{"compound": "ScLaSi2", "space_group": "Amm2", "method": "HSE", "unit cell volume [Å³]": 177.2, "number of formula units Z": 2}
{"compound": "Pd3Pt3AlIn", "space_group": "C2/m", "method": "SevenNet-0 (machine-learned potential)", "unit cell volume [Å³]": 253.6, "number of formula units Z": 2, "volume per atom [Å³]": 15.85}